DFT results

Crystal & Symmetry & Theory & Result \\
\hline
B2 YZn & Pm-3m & PET-OMAD-S (machine-learned potential) & cell volume 43.65 Å³; number of formula units Z 1 \\
CaSnO$_{2}$ & Pmmn & WC & unit cell volume (Z = 2) 144.7 Å³ \\
BaSiSe$_{3}$ & P2$_{1}$/c & r2SCAN+rVV10 & cell volume V 668.4 Å³; number of formula units Z 4 \\
Au3SnSb2 & Fmmm & LDA & volume of the unit cell 531.5 Å³; number of formula units Z 4 \\
Ti$_{2}$Ru$_{2}$Si & P6$_{3}$/mmc & r2SCAN & cell volume (Z = 6) 420.3 Å³; volume per atom 14.01 Å³ \\
TaMo$_{3}$Se$_{8}$ & Pm & r2SCAN+rVV10 & unit-cell volume (Z = 1) 250.2 Å³ \\
InSb$_{2}$Te$_{4}$ & R-3m & r2SCAN+D3(BJ) & conventional cell volume (hexagonal axes, 21 atoms) 660.0 Å³; volume per atom 31.43 Å³ \\
Ca3HfPd4 & P4/mmm & r2SCAN & conventional cell volume 166.2 Å³; number of atoms in the cell 8; volume per atom 20.77 Å³ \\